Crystal & Symmetry & Theory & Remark & Result \\
\hline
orthorhombic VGeSi & F222 & PET-OMat-S (machine-learned potential) & - & unit cell volume (Z = 8) 331.4 Å³ \\
tetragonal CuMgBeInTe$_{4}$ & I$\bar{4}$ & r2SCAN+rVV10 & - & volume of the conventional unit cell 457.0 Å³; number of formula units Z 2; volume per atom 28.56 Å³ \\
rhombohedral Cs$_{2}$RbRhF$_{6}$ & R$\bar{3}$ & PET-MAD-S 1.6 (machine-learned potential) & doubtful & unit cell volume (hexagonal axes) 591.4 Å³; number of atoms in the cell 30; volume per atom 19.71 Å³ \\
monoclinic V$_{10}$Mo & C2/m & r2SCAN & - & cell volume (Z = 2) 296.0 Å³; volume per atom 13.45 Å³ \\